Simulation summary

Within GGA-PBE, ordered Hf0.5Ti0.5Si (#26) is found to have a unit cell volume (8 atoms) of 129.2 Å³. Br4Cl2Li2Sn (#139) was studied in MACE-MPA-0 (machine-learned potential), where its unit cell volume (18 atoms) equals 558.1 Å³ and its volume per atom equals 31.00 Å³. Ni3Pb4Pt2 (#156) was studied in r²SCAN, where its unit cell volume (9 atoms) equals 171.0 Å³. wurtzite GaN (P63mc) was studied in GFN1-xTB (tight binding), where its unit cell volume equals 51.83 Å³ and its number of formula units Z equals 2. Si4TaW (#129) was studied in r²SCAN, where its unit cell volume equals 167.4 Å³ and its number of formula units Z equals 2. Within r²SCAN, FeGe3 (#2) is found to have a unit cell volume of 126.8 Å³, a number of formula units Z of 2 and a volume per atom of 15.85 Å³. SrLu2Se4 (Pnma) was studied in r²SCAN, where its unit cell volume (28 atoms) equals 747.0 Å³. Within MACE-MPA-0 (machine-learned potential), PtNiGeSi (Pmn21) is found to have a unit cell volume of 116.3 Å³ and a number of atoms in the cell of 8. Within vdW-DF-cx, SrZn5 (#191) is found to have a unit cell volume (Z = 1) of 108.3 Å³. NiPt2Se4 (#227) was studied in r²SCAN, where its unit cell volume (Z = 8) equals 1100 Å³ and its volume per atom equals 19.65 Å³. Within vdW-DF3-opt2, AgBr4 (R-3m) is found to have a unit cell volume (hexagonal axes) of 448.5 Å³ and a number of formula units Z of 3. HfIr2 (#227) was studied in GGA-PBE, where its unit cell volume (24 atoms) equals 405.4 Å³. F5SSbSn2 (#6) was studied in r²SCAN, where its unit cell volume equals 191.4 Å³ and its number of atoms in the cell equals 9. CoFeIrSi (#216) was studied in MACE-MPA-0 (machine-learned potential), where its unit cell volume equals 198.3 Å³, its number of formula units Z equals 4 and its volume per atom equals 12.40 Å³. Within PET-MAD-S 1.6 (machine-learned potential), BrCsI2Sn perovskite (#123) is found to have a unit cell volume of 225.4 Å³ and a number of formula units Z of 1. BaRh4Ge4 (I4/m) was studied in r²SCAN, where its unit cell volume equals 339.3 Å³, its number of atoms in the cell equals 18 and its volume per atom equals 18.85 Å³. Within r²SCAN, WAl8 (I4/mmm) is found to have a unit cell volume (Z = 2) of 281.2 Å³. CuIO (#33) was studied in HSE06+D3(BJ), where its unit cell volume (Z = 16) equals 1155 Å³. LiNbO3 (#160) was studied in PET-OMat-S (machine-learned potential), where its unit cell volume (hexagonal axes, 15 atoms) equals 195.5 Å³ and its volume per atom equals 13.03 Å³. AsBaPt5 (#123) was studied in r²SCAN, where its unit cell volume equals 129.8 Å³, its number of atoms in the cell equals 7 and its volume per atom equals 18.54 Å³. NiY3 (#62) was studied in r²SCAN, where its unit cell volume equals 426.6 Å³ and its number of atoms in the cell equals 16. Within r²SCAN, AlGa6Mg2 (#38) is found to have a unit cell volume of 327.8 Å³ and a number of formula units Z of 2. Ge3Mo5 (#193) was studied in r2SCAN-L, where its unit cell volume equals 245.4 Å³ and its number of atoms in the cell equals 16. Within PET-MAD-S 1.6 (machine-learned potential), As2HfS6Tl2 (#147) is found to have a unit cell volume (11 atoms) of 286.9 Å³.